{"formula": "Pd4AgAu3 intermetallic", "sg": "P2/m, no. 10", "xc": "r²SCAN", "mean Bader charge (Pd) [e]": 0.01, "mean Bader charge (Ag) [e]": 0.23, "mean Bader charge (Au) [e]": -0.09}
{"formula": "ordered Ca4Sb0.5As2.5", "sg": "I-4, no. 82", "xc": "r2SCAN+rVV10", "mean Bader charge (Ca) [e]": 1.39, "mean Bader charge (Sb) [e]": -1.68, "mean Bader charge (As) [e]": -1.89}
{"formula": "CdPt(PO4)2", "sg": "C2/m", "xc": "r²SCAN", "mean Bader charge (Cd) [e]": 1.48, "mean Bader charge (Pt) [e]": 1.81, "mean Bader charge (P) [e]": 3.86, "mean Bader charge (O) [e]": -1.38}
{"formula": "Sr2RhZn3 intermetallic", "sg": "Pmm2, no. 25", "xc": "r²SCAN", "mean Bader charge (Sr) [e]": 1.35, "mean Bader charge (Rh) [e]": -1.28, "mean Bader charge (Zn) [e]": -0.47}
{"formula": "Ni5Zn4Al intermetallic", "sg": "P4/mmm, no. 123", "xc": "r²SCAN", "mean Bader charge (Ni) [e]": -0.58, "mean Bader charge (Zn) [e]": 0.23, "mean Bader charge (Al) [e]": 1.95}
{"formula": "cerium rhodium carbide CeRhC2", "sg": "P4_3, no. 78", "xc": "r²SCAN", "mean Bader charge (Ce) [e]": 1.73, "mean Bader charge (Rh) [e]": -0.16, "mean Bader charge (C) [e]": -0.79}
{"formula": "cesium thallium copper chloride CsTl2CuCl5", "sg": "I422, no. 97", "xc": "r2SCAN+U+rVV10", "mean Bader charge (Cs) [e]": 0.87, "mean Bader charge (Tl) [e]": 0.77, "mean Bader charge (Cu) [e]": 0.95, "mean Bader charge (Cl) [e]": -0.67}
{"formula": "Sr2Co2O5", "sg": "Ima2", "xc": "r2SCAN+U", "mean Bader charge (Sr) [e]": 1.61, "mean Bader charge (Co) [e]": 1.53, "mean Bader charge (O) [e]": -1.26}
{"formula": "Cs3U2Ge2O11", "sg": "P2_1/c, no. 14", "xc": "r2SCAN+U", "mean Bader charge (Cs) [e]": 0.89, "mean Bader charge (U) [e]": 2.98, "mean Bader charge (Ge) [e]": 2.45, "mean Bader charge (O) [e]": -1.23}
{"formula": "HfTi6Sn", "sg": "Amm2", "xc": "r²SCAN", "mean Bader charge (Hf) [e]": -0.26, "mean Bader charge (Ti) [e]": 0.33, "mean Bader charge (Sn) [e]": -1.70}
{"formula": "NdSmO2Cl2", "sg": "P4mm, no. 99", "xc": "r²SCAN", "mean Bader charge (Nd) [e]": 2.18, "mean Bader charge (Sm) [e]": 2.18, "mean Bader charge (O) [e]": -1.38, "mean Bader charge (Cl) [e]": -0.80}
{"formula": "cesium neptunium niobium oxide CsNpNbO6", "sg": "Imma, no. 74", "xc": "r2SCAN+U", "mean Bader charge (Cs) [e]": 0.92, "mean Bader charge (Np) [e]": 2.89, "mean Bader charge (Nb) [e]": 2.92, "mean Bader charge (O) [e]": -1.12}